1. Nb2NiRuSn2 in I-42d: r2SCAN meta-GGA highest longitudinal-optic (LO) polar mode frequency 279 1/cm
2. LaCuTeS in P21/c: r2SCAN meta-GGA highest longitudinal-optic (LO) polar mode frequency 291 1/cm
3. Ag2IF·H2O in P21: r2SCAN and r2SCAN+rVV10 highest longitudinal-optic (LO) polar mode frequency 3229 1/cm
4. Ba3In(BO3)3 in R-3: r2SCAN meta-GGA highest longitudinal-optic (LO) polar mode frequency 1313 1/cm
5. KAlF4 in P21/m: r2SCAN meta-GGA highest longitudinal-optic (LO) polar mode frequency 787 1/cm
6. ilmenite-type MgSiO3: r2SCAN meta-GGA highest longitudinal-optic (LO) polar mode frequency 949 1/cm
7. Ca3Be2(HPO4)2(PO4)2·4H2O in P-1: r2SCAN meta-GGA highest longitudinal-optic (LO) polar mode frequency 3514 1/cm
8. columbite NiNb2O6: PBEsol+U highest longitudinal-optic (LO) polar mode frequency 868 1/cm
9. Gd3MgAlS7 in P63: r2SCAN and HSE06 highest longitudinal-optic (LO) polar mode frequency 496 1/cm
10. Th(SO4)(TeO3) in P21/c: r2SCAN and r2SCAN+rVV10 highest longitudinal-optic (LO) polar mode frequency 1263 1/cm
11. CaAl2O4 in P21/m: r2SCAN meta-GGA highest longitudinal-optic (LO) polar mode frequency 843 1/cm
12. HgP2 in P63/mmc: r2SCAN and r2SCAN+rVV10 highest longitudinal-optic (LO) polar mode frequency 59 1/cm
13. Sn2(BF4)F3 in Pnma: r2SCAN and r2SCAN+rVV10 highest longitudinal-optic (LO) polar mode frequency 1106 1/cm
14. Sr2SnMoO6 in P21/c: r2SCAN+U and HSE06 highest longitudinal-optic (LO) polar mode frequency 754 1/cm
15. Zn3ScGaO6 in R3m: r2SCAN meta-GGA highest longitudinal-optic (LO) polar mode frequency 676 1/cm
16. CuSc5Se8 in F-43m: r2SCAN meta-GGA highest longitudinal-optic (LO) polar mode frequency 308 1/cm
17. CaFe2(P2O7)2 in P-1: r2SCAN+U and HSE06 highest longitudinal-optic (LO) polar mode frequency 1295 1/cm
18. CuAl2Si2O7F2 in Pnma: r2SCAN and HSE06 highest longitudinal-optic (LO) polar mode frequency 1068 1/cm
19. Ba2MgSb2 in Cmc21: r2SCAN and r2SCAN+rVV10 highest longitudinal-optic (LO) polar mode frequency 249 1/cm
20. Mg2InPN4 in Pmn21: r2SCAN meta-GGA highest longitudinal-optic (LO) polar mode frequency 980 1/cm
21. AgCr3O8 in C2/m: r2SCAN+U and HSE06 highest longitudinal-optic (LO) polar mode frequency 1007 1/cm
22. Na5Y4Si4O16F in I-4: r2SCAN meta-GGA highest longitudinal-optic (LO) polar mode frequency 1037 1/cm
23. Ba5(BO3)3Cl in C2221: r2SCAN meta-GGA highest longitudinal-optic (LO) polar mode frequency 1317 1/cm
24. AgPS in Pnma: r2SCAN meta-GGA highest longitudinal-optic (LO) polar mode frequency 527 1/cm